HSE predicts that a V_{Ga} center in Ga3AlP4 (I-42m, #121) (crystallographic site 4d, (x, y, z) = (0, 0.5, 0.25)) (remark: further charges may be stable) has a (+3/+1) transition level above the valence band of 0.52 eV, a (+3/+1) transition level below the conduction band of 1.77 eV, a (+1/−2) transition level above the valence band of 1.13 eV, a (+1/−2) transition level below the conduction band of 1.16 eV, a (−2/−3) triple acceptor level above the valence band of 1.48 eV and a (−2/−3) triple acceptor level below the conduction band of 0.81 eV.
r²SCAN with HSE06 band edges predicts that a V_{Ta} center in TaON (C2/m, #12) (lattice site 4i, frac. coords [0.19, 0, 0.8]) has a (+1/−5) transition level above the valence band of 2.12 eV and a (+1/−5) transition level below the conduction band of 1.26 eV.
r²SCAN+rVV10 with HSE06 band edges predicts that an In_{Cd} center in AgCd2InSe4 (I-42m, #121) has a (+1/0) donor level above the valence band of 1.18 eV and a (+1/0) donor level below the conduction band of 0.01 eV.
HSE gives a H_{i} center in Ca3Cu2Zn2As4 (P-3m1, #164) a (0/−1) acceptor level above the valence band of 0.00 eV and a (0/−1) acceptor level below the conduction band of 0.67 eV.
HSE gives interstitial Al in Ba3Al3As5 (R-3c) a (0/−1) acceptor level above the valence band of 1.75 eV and a (0/−1) acceptor level below the conduction band of 0.20 eV.
PBE0 predicts that the V_{Al}–C_{Al} pair in alpha-Al2O3 has a (+3/+2) triple donor level above the valence band of 0.58 eV, a (+2/+1) double donor level above the valence band of 1.13 eV, a (+1/0) donor level above the valence band of 1.49 eV, a (0/−1) acceptor level above the valence band of 1.80 eV and a (−1/−2) double acceptor level above the valence band of 2.10 eV.
DD-RSH-CAM predicts that a V_{As} center in Hg2(AsO4)F (C2/c, #15) has a (0/−1) acceptor level above the valence band of 3.34 eV, a (0/−1) acceptor level below the conduction band of 0.41 eV, a (−1/−2) double acceptor level above the valence band of 3.69 eV and a (−1/−2) double acceptor level below the conduction band of 0.06 eV.
r²SCAN+rVV10 with HSE06 band edges predicts that a V_{Se} center in Ba2TeSe2 (I4/mmm, #139) (remark: further charges may be stable) has a (+2/0) transition level above the valence band of 0.16 eV and a (+2/0) transition level below the conduction band of 1.81 eV.